Task: estimate the r2SCAN+U+rVV10 result for O1-NiO2 [P-3m1].
Answer: formation energy per atom -0.67 eV/atom

Q: What does DFT (PBEsol) give for Al2AsGa4N3P2 [R3]?
A: The formation energy per atom is -0.39 eV/atom.

Q: What does r2SCAN meta-GGA give for NaCeAu2P2 (sodium cerium gold phosphide) [P-3m1]?
A: The formation energy per atom is -0.85 eV/atom.

Q: What does r2SCAN+U give for Ca2NiPtO6 [C2/m]?
A: The formation energy per atom is -1.80 eV/atom.

Q: What does r2SCAN meta-GGA give for YZrGe (yttrium zirconium germanide) [P4/nmm]?
A: The formation energy per atom is -0.83 eV/atom.

Task: estimate the r2SCAN meta-GGA result for Cr4Ga [I4/m] (remark: doubtful: it includes the strain energy of another functional's geometry).
Answer: formation energy per atom 0.37 eV/atom

Q: What does DFT (PBEsol) give for SrAgSb (strontium silver antimonide) [P-6m2]?
A: The formation energy per atom is -0.71 eV/atom.

Task: estimate the r2SCAN meta-GGA result for NiPdGe2 [P21/m].
Answer: formation energy per atom -0.33 eV/atom

Task: estimate the DFT (PBEsol) result for GaIn2AlN4 [I4/mmm].
Answer: formation energy per atom -0.14 eV/atom

Task: estimate the HSE06 hybrid DFT result for Li2Ta3N5 (lithium tantalum nitride) [C2/m] (remark: doubtful: it includes the strain energy of another functional's geometry).
Answer: formation energy per atom -1.18 eV/atom

Q: What does r2SCAN+rVV10 give for RbCuPaTe3 (rubidium copper protactinium telluride) [Cmcm]?
A: The formation energy per atom is -0.98 eV/atom.

Task: estimate the r2SCAN meta-GGA result for Pd9Ga2Sb (palladium gallium antimonide) [P4/mmm].
Answer: formation energy per atom -0.44 eV/atom

Task: estimate the r2SCAN meta-GGA result for Ga2N4SiZn [Pmn2_1].
Answer: formation energy per atom -0.81 eV/atom

Q: What does r2SCAN meta-GGA give for LiInZrSe3 (lithium indium zirconium selenide) [Cmcm]?
A: The formation energy per atom is -1.22 eV/atom.

Task: estimate the r2SCAN meta-GGA result for the Ca-Pt-Sn compound CaPtSn [P-62m].
Answer: formation energy per atom -0.96 eV/atom

Q: What does optB88-vdW give for the Sr-Pd-Zn compound SrPdZn4 [P-6m2] (remark: doubtful: it includes the strain energy of another functional's geometry)?
A: The formation energy per atom is -0.44 eV/atom.